At the DFT-r2SCAN level, Cd3GeO4 (space group P1) (on the lattice of Hg3GeO4) shows a 50th-percentile optical transition energy of 4.941 eV.

According to r2SCAN+D3(BJ), BSe (space group P-3m1) has a 50th-percentile optical transition energy of 6.445 eV.

At the DFT-HSE06 level, MgZn2Se2Te (space group Cm) shows a 50th-percentile optical transition energy of 6.259 eV.